First-principles data

## WO(P2O7) (C2/m)
r2SCAN+rVV10 results
electron mass within layers: 0.86 m_e
electron density of states mass: 3.1 m_e
effective density of conduction states at 300 K: 1.4e+20 per cm³
distance to the next conduction band: 0.01 eV
hole mass: 8.0 m_e
hole mass within layers: 5.4 m_e

## Y4AlSeS2 (P2/m)
r2SCAN results
width of hyperbolic range: 0.00 eV
mean interband ε2 from 800 to 2500 nm: 21